First-principles data

When a Zn vacancy in Mg2N2Zn [I4/mmm] (in equilibrium with the competing phases the host would decompose into) is calculated with r²SCAN with HSE06 band edges (remark: further charges may be stable), the energy of formation for net charge -2 with the electron chemical potential at the VBM is 5.42 eV.
When a substitutional Si impurity at the P site in AlGeP [P3m1] (1c site (2/3, 1/3, 0.41), most favorable growth conditions for the defect) is calculated with r²SCAN with HSE06 band edges, the energy of formation for net charge 0 with the electron chemical potential at the VBM is 0.87 eV and the energy of formation for net charge -1 with the electron chemical potential at the VBM is 0.91 eV.
When a substitutional Mn impurity at the Te site in O7SeTe2 [Pmn21] (in equilibrium with the competing phases the host would decompose into) is calculated with r²SCAN+rVV10 with HSE06 band edges (remark: further charges may be stable), the energy of formation for net charge +3 with the electron chemical potential at the VBM is 1.82 eV, the energy of formation for net charge +2 with the electron chemical potential at the VBM is 1.58 eV, the energy of formation for net charge 0 with the electron chemical potential at the VBM is 1.53 eV, the energy of formation for net charge -1 with the electron chemical potential at the VBM is 3.48 eV, the energy of formation for net charge -2 with the electron chemical potential at the VBM is 5.91 eV and the energy of formation for net charge -3 with the electron chemical potential at the VBM is 9.14 eV.
When a substitutional Si impurity at the Ga site in BaGa2Se4 [Cccm] (growth conditions giving the lowest defect formation energy) is calculated with r²SCAN+rVV10 with HSE06 band edges (remark: further charges may be stable), the energy of formation for net charge +1 with the electron chemical potential at the VBM is -1.25 eV and the energy of formation for net charge -1 with the electron chemical potential at the VBM is 3.99 eV.
When a substitutional La impurity at the Ca site in ordered Ca3SbAs0.5P0.5 [P21/c] (site 4e, (x, y, z) = (0.14, 0.19, 0.44), μ limit with the lowest defect E_form) is calculated with r²SCAN+rVV10 with HSE06 band edges (remark: further charges may be stable), the energy of formation for net charge +1 with the electron chemical potential at the VBM is -0.29 eV.
We ran r²SCAN with HSE06 band edges on a substitutional F impurity at the S site in Cu2HgIn2S5 [Cm] (at (0.29, 0, 0.53) on Wyckoff site 2a, growth optimized to form this defect) and found that its energy of formation for net charge +1 with the electron chemical potential at the VBM is 0.70 eV, its energy of formation for net charge 0 with the electron chemical potential at the VBM is 1.44 eV and its energy of formation for net charge -1 with the electron chemical potential at the VBM is 2.42 eV.
When an O vacancy in In2TiO5 (indium titanate) [Pnma] (Wyckoff 4c, x = 0.37, y = 0.25, z = 0.15, in the chemical potential limit that most favors the defect) is calculated with r²SCAN with HSE06 band edges, the energy of formation for net charge +2 with the electron chemical potential at the VBM is -5.13 eV.
We ran r²SCAN with HSE06 band edges on F on O's site in Y4Al2O9 [P21/c] (site 4e at 0.08 0.51 0.39, in the growth that favours it most) and found that its energy of formation for net charge +1 with the electron chemical potential at the VBM is -4.21 eV and its energy of formation for net charge -1 with the electron chemical potential at the VBM is 7.04 eV.
We ran r²SCAN with HSE06 band edges on interstitial H in Ag3Ge3P6Sn2 [I-43m] (growth conditions giving the lowest defect formation energy) and found that its energy of formation for net charge +1 with the electron chemical potential at the VBM is 1.49 eV and its energy of formation for net charge -1 with the electron chemical potential at the VBM is 2.09 eV.
We ran r²SCAN with HSE06 band edges on K on Ba's site in Ba2Y2O5 [C2/m] (in the growth that favours it most) and found that its energy of formation for net charge +1 with the electron chemical potential at the VBM is 0.62 eV and its energy of formation for net charge -1 with the electron chemical potential at the VBM is 1.64 eV.
When F on S's site in YCuTeS [P21/c] (in the growth that favours it most) is calculated with r²SCAN with HSE06 band edges, the energy of formation for net charge +1 with the electron chemical potential at the VBM is 1.06 eV, the energy of formation for net charge 0 with the electron chemical potential at the VBM is 2.19 eV and the energy of formation for net charge -1 with the electron chemical potential at the VBM is 3.73 eV.
We ran r²SCAN with HSE06 band edges on B vacancy in BaB2Se6 [Cmce] (in the growth that favours it most) (remark: further charges may be stable) and found that its energy of formation for net charge +3 with the electron chemical potential at the VBM is 1.67 eV, its energy of formation for net charge +1 with the electron chemical potential at the VBM is 1.08 eV, its energy of formation for net charge 0 with the electron chemical potential at the VBM is 1.61 eV and its energy of formation for net charge -1 with the electron chemical potential at the VBM is 2.40 eV.
When a Sr vacancy in orthorhombic perovskite strontium hafnium oxide [Pnma] (growth conditions giving the lowest defect formation energy) is calculated with r²SCAN with HSE06 band edges, the energy of formation for net charge +2 with the electron chemical potential at the VBM is 3.09 eV, the energy of formation for net charge +1 with the electron chemical potential at the VBM is 3.63 eV, the energy of formation for net charge -1 with the electron chemical potential at the VBM is 4.73 eV and the energy of formation for net charge -2 with the electron chemical potential at the VBM is 5.82 eV.
We ran r²SCAN with HSE06 band edges on interstitial H in ordered AgGaTe0.5S1.5 [C2] (growth conditions giving the lowest defect formation energy) and found that its energy of formation for net charge +1 with the electron chemical potential at the VBM is 0.37 eV and its energy of formation for net charge -1 with the electron chemical potential at the VBM is 3.30 eV.
When a substitutional Mg impurity at the La site in GaLaOS2 [Pbcm] (growth conditions giving the lowest defect formation energy) is calculated with r²SCAN with HSE06 band edges, the energy of formation for net charge +1 with the electron chemical potential at the VBM is 0.98 eV and the energy of formation for net charge -1 with the electron chemical potential at the VBM is 2.60 eV.
We ran r²SCAN+rVV10 with HSE06 band edges on a native P interstitial in ordered InAs0.75P0.25 [Pmm2] (growth conditions giving the lowest defect formation energy) and found that its energy of formation for net charge +2 with the electron chemical potential at the VBM is 2.56 eV, its energy of formation for net charge +1 with the electron chemical potential at the VBM is 2.26 eV, its energy of formation for net charge 0 with the electron chemical potential at the VBM is 2.88 eV and its energy of formation for net charge -1 with the electron chemical potential at the VBM is 3.70 eV.
When a substitutional N impurity at the Te site in ZnTe (zinc telluride) [P63mc] (Wyckoff position 2b at (1/3, 2/3, 0.47), growth conditions that minimize the defect formation energy) is calculated with r²SCAN+rVV10 with HSE06 band edges, the energy of formation for net charge 0 with the electron chemical potential at the VBM is 2.55 eV and the energy of formation for net charge -1 with the electron chemical potential at the VBM is 2.64 eV.
When Mg on the Sn site in Ag2MgS4Sn [P-42m] (growth conditions giving the lowest defect formation energy) is calculated with r²SCAN with HSE06 band edges (remark: further charges may be stable), the energy of formation for net charge -1 with the electron chemical potential at the VBM is 2.27 eV and the energy of formation for net charge -2 with the electron chemical potential at the VBM is 3.32 eV.
When a Se vacancy in ordered CuIn0.5Al0.5Se2 [I-4] (growth conditions giving the lowest defect formation energy) is calculated with r²SCAN with HSE06 band edges, the energy of formation for net charge +2 with the electron chemical potential at the VBM is 1.36 eV, the energy of formation for net charge +1 with the electron chemical potential at the VBM is 2.48 eV, the energy of formation for net charge 0 with the electron chemical potential at the VBM is 1.88 eV, the energy of formation for net charge -1 with the electron chemical potential at the VBM is 3.70 eV and the energy of formation for net charge -2 with the electron chemical potential at the VBM is 5.14 eV.
We ran r²SCAN+rVV10 with HSE06 band edges on a native Rh interstitial in FRhS [P3m1] (growth conditions giving the lowest defect formation energy) and found that its energy of formation for net charge +1 with the electron chemical potential at the VBM is 1.00 eV, its energy of formation for net charge 0 with the electron chemical potential at the VBM is 2.29 eV, its energy of formation for net charge -1 with the electron chemical potential at the VBM is 3.75 eV and its energy of formation for net charge -2 with the electron chemical potential at the VBM is 6.02 eV.
When a Cd vacancy in ordered Cd0.8Zn0.2Se [R3m] (at (0, 0, 0.2) on Wyckoff site 3a, growth optimized to form this defect) is calculated with r²SCAN+rVV10 with HSE06 band edges, the energy of formation for net charge +2 with the electron chemical potential at the VBM is 1.61 eV, the energy of formation for net charge -1 with the electron chemical potential at the VBM is 2.23 eV and the energy of formation for net charge -2 with the electron chemical potential at the VBM is 3.17 eV.
We ran r²SCAN with HSE06 band edges on a substitutional Mg impurity at the Cu site in Cu2SSe3SnZn [P1] (at (0, 0, 0) on Wyckoff site 1a, growth optimized to form this defect) and found that its energy of formation for net charge +1 with the electron chemical potential at the VBM is 0.06 eV and its energy of formation for net charge 0 with the electron chemical potential at the VBM is 0.95 eV.
When a substitutional Ti impurity at the Al site in alpha-strontium monoaluminate (at (0.27, 0.65, 0.2) on Wyckoff site 2a, growth optimized to form this defect) is calculated with r²SCAN with HSE06 band edges, the energy of formation for net charge +1 with the electron chemical potential at the VBM is -3.38 eV and the energy of formation for net charge -1 with the electron chemical potential at the VBM is 7.84 eV.
We ran r²SCAN with HSE06 band edges on a substitutional Ni impurity at the Zn site in BeSe4Zn3 [P-43m] (growth conditions giving the lowest defect formation energy) and found that its energy of formation for net charge +2 with the electron chemical potential at the VBM is 1.18 eV, its energy of formation for net charge +1 with the electron chemical potential at the VBM is 0.29 eV, its energy of formation for net charge 0 with the electron chemical potential at the VBM is 0.44 eV, its energy of formation for net charge -1 with the electron chemical potential at the VBM is 2.32 eV and its energy of formation for net charge -2 with the electron chemical potential at the VBM is 5.72 eV.
We ran r²SCAN+rVV10 with HSE06 band edges on a substitutional Li impurity at the Cd site in AgCdInS3 [Cm] (growth conditions giving the lowest defect formation energy) (remark: further charges may be stable) and found that its energy of formation for net charge -1 with the electron chemical potential at the VBM is 0.93 eV.
We ran r²SCAN+rVV10 with HSE06 band edges on Nb on Cu's site in KCu2NbSe4 [Ama2] (site 4b at 0.25 0.39 0.25, in the growth that favours it most) and found that its energy of formation for net charge +2 with the electron chemical potential at the VBM is 1.38 eV, its energy of formation for net charge +1 with the electron chemical potential at the VBM is 1.55 eV, its energy of formation for net charge 0 with the electron chemical potential at the VBM is 2.51 eV and its energy of formation for net charge -1 with the electron chemical potential at the VBM is 4.32 eV.
We ran r²SCAN with HSE06 band edges on a substitutional Li impurity at the Cd site in Cd2OSe [I-42d] (growth conditions giving the lowest defect formation energy) and found that its energy of formation for net charge +1 with the electron chemical potential at the VBM is 0.44 eV, its energy of formation for net charge 0 with the electron chemical potential at the VBM is 1.21 eV and its energy of formation for net charge -1 with the electron chemical potential at the VBM is 1.76 eV.
We ran r²SCAN with HSE06 band edges on a substitutional C impurity at the P site in CaCuP [P63/mmc] (growth conditions giving the lowest defect formation energy) (remark: further charges may be stable) and found that its energy of formation for net charge -1 with the electron chemical potential at the VBM is 1.85 eV.
We ran r²SCAN with HSE06 band edges on a Ni vacancy in half-Heusler NiSbY (growth conditions giving the lowest defect formation energy) and found that its energy of formation for net charge 0 with the electron chemical potential at the VBM is 0.15 eV.
We ran r²SCAN+rVV10 with HSE06 band edges on a Te vacancy in Sc2Se2Te [Immm] (growth conditions giving the lowest defect formation energy) (remark: further charges may be stable) and found that its energy of formation for net charge +2 with the electron chemical potential at the VBM is 0.26 eV, its energy of formation for net charge +1 with the electron chemical potential at the VBM is 1.52 eV and its energy of formation for net charge 0 with the electron chemical potential at the VBM is 2.85 eV.
When interstitial H in Ca2LaNbO6 [R3] (growth conditions giving the lowest defect formation energy) is calculated with r²SCAN with HSE06 band edges, the energy of formation for net charge +1 with the electron chemical potential at the VBM is -2.12 eV and the energy of formation for net charge -1 with the electron chemical potential at the VBM is 5.58 eV.
When interstitial La in LaAlO3 [Cmcm] (in the growth that favours it most) is calculated with r²SCAN with HSE06 band edges (remark: further charges may be stable), the energy of formation for net charge +3 with the electron chemical potential at the VBM is -10.45 eV and the energy of formation for net charge +2 with the electron chemical potential at the VBM is -5.43 eV.